DFT results

| Formula | Symmetry | Theory | Remark | Result |
|---|---|---|---|---|
| TiWMn4 | #164 | r²SCAN | - | volume of the unit cell (12 atoms) 146.9 Å³ |
| In2BP3 | I-4m2 | r²SCAN | - | volume of the unit cell (12 atoms) 244.8 Å³ |
| TiPt2Cd | P4/mmm | r²SCAN | - | volume of the unit cell 65.00 Å³; number of atoms in the cell 4; volume per atom 16.25 Å³ |
| LaRuZn4 | F-43m | MS2 | - | volume of the unit cell 391.8 Å³; number of atoms in the cell 24; volume per atom 16.32 Å³ |
| Ge4TeF6 | #146 | rev-vdW-DF2 | - | volume of the unit cell (hexagonal axes) 646.1 Å³; number of atoms in the cell 33 |
| Zn3As2O8 | #2 | HSE | - | volume of the unit cell 161.3 Å³; number of formula units Z 1 |
| CsVCl3 | #194 | r²SCAN | doubtful: the run may have ended in a false, metastable or unconverged electronic or spin state | volume of the unit cell 269.1 Å³; number of formula units Z 2 |
| Mg2InC | Cm | r²SCAN | - | volume of the unit cell (128 atoms) 2470 Å³ |
| YSnSbO6 | #163 | r²SCAN | - | volume of the unit cell 235.6 Å³; number of formula units Z 2; volume per atom 13.09 Å³ |
| Sr2Ge5N8 | Pmn21 | GGA-PBEsol | - | volume of the unit cell 417.9 Å³; number of formula units Z 2 |
| ordered GaP0.25Sb0.75 | #160 | PET-MAD-S 1.6 (machine-learned potential) | - | volume of the unit cell (hexagonal axes) 640.4 Å³; number of atoms in the cell 24 |
| La4Cd4SiGe3 | C2 | SG4 | - | volume of the unit cell 595.4 Å³; number of formula units Z 2 |